Computed values

Calculations on Y6Al2N (Fm-3m) with r²SCAN yield a volume of the unit cell (Z = 4) of 887.0 Å³. With r2SCAN+rVV10, we obtain for Lu2SbI2 (P-3m1) a unit cell volume of 162.4 Å³ and a number of formula units Z of 1. Calculations on Li8Te3O (Pm-3m) with r²SCAN yield a unit cell volume of 223.4 Å³ and a number of formula units Z of 1. Calculations on Sr2AlNbO6 (Fm-3m) with PBE0 yield a volume of the conventional unit cell of 469.2 Å³ and a number of atoms in the cell of 40. With SevenNet-0 (machine-learned potential), we obtain for CsTiOSe (Pmm2) a unit-cell volume of 110.4 Å³ and a number of formula units Z of 1. Calculations on the yttrium scandium nitride YScN2 (P4/mmm) with SCAN yield a cell volume V of 52.51 Å³, a number of atoms in the cell of 4 and a volume per atom of 13.13 Å³. Calculations on intermetallic TaTiCo6 (Pmm2) with PBEsol yield a volume of the conventional unit cell (8 atoms) of 92.09 Å³ and a volume per atom of 11.51 Å³. With optB88-vdW, we obtain for intermetallic ReRh2 (Cmcm) a volume of the unit cell (12 atoms) of 170.4 Å³. Calculations on layered perovskite Sr2MoO4 (I4/mmm) with LDA yield a cell volume V (Z = 2) of 189.0 Å³. Calculations on Zr3Se2S4 (P-1) with r2SCAN+D3(BJ) yield a unit-cell volume of 213.9 Å³ and a number of formula units Z of 1. With r2SCAN+rVV10, we obtain for the lithium copper aluminum germanide Li7Cu3AlGe4 (P-43m) a conventional cell volume of 207.3 Å³ and a number of formula units Z of 1. Calculations on intermetallic FePdNi (I4mm) with r²SCAN yield a volume of the unit cell (Z = 2) of 75.62 Å³ and a volume per atom of 12.60 Å³.